With HSE06 hybrid DFT, we obtain for orthorhombic Cs4Cu3AgO4 (No. 42) a cell volume V (48 atoms) of 1233 Å³. With r2SCAN+rVV10, we obtain for trigonal sodium tetratitanate (No. 165) a cell volume V (30 atoms) of 322.5 Å³ and a volume per atom of 10.75 Å³. Calculations on orthorhombic Ca3SiS (No. 74) with r2SCAN meta-GGA yield a cell volume V (20 atoms) of 569.8 Å³. Calculations on tetragonal InAu5Al (No. 123) with r2SCAN meta-GGA yield a cell volume V of 128.7 Å³ and a number of formula units Z of 1.